DFT results

Ge/Al0.375Ga0.625As heterostructure grown on Al0.375Ga0.625As(110); HSE06 with spin–orbit coupling; valence band lineup (Ge measured from Al0.375Ga0.625As): 0.845 eV; calculated band gap Eg of Ge: 0.700 eV; calculated band gap Eg of Al0.375Ga0.625As: 1.805 eV
KTa0.25Nb0.75O3/KTaO3 heterostructure grown on SrTiO3(001); a dielectric-dependent hybrid with spin–orbit coupling; valence band lineup (KTa0.25Nb0.75O3 measured from KTaO3): 0.158 eV; calculated band gap Eg of KTa0.25Nb0.75O3: 3.118 eV; calculated band gap Eg of KTaO3: 3.854 eV